Computed values

We ran DFT-r2SCAN on BaCd$_4$Al$_{12}$S$_{21}$ (space group Fmm2) and found that its density is 3.02 g/cm³, its energy above competing phases is 18 meV/atom and its cohesive energy is 4.15 eV/atom.

When Nd$_2$Sc$_{13}$Hf$_{15}$N$_{30}$ (space group C2/m) is calculated with DFT-r2SCAN, the density is 9.31 g/cm³, the energy above competing phases is 19 meV/atom and the states at Fermi level is 0.23 per eV per atom.

We ran DFT-r2SCAN on MnFeHfN3 (space group Pnma) and found that its density is 8.64 g/cm³, its energy above competing phases is 75 meV/atom, its cohesive energy is 5.65 eV/atom and its states at Fermi level is 0.11 per eV per atom.

We ran DFT-r2SCAN on NpBe13 (space group Fm-3c) and found that its density is 4.38 g/cm³. Experimentally, NpBe13 (Fm-3c) has a density of 4.347 g/cm³ (X-ray density).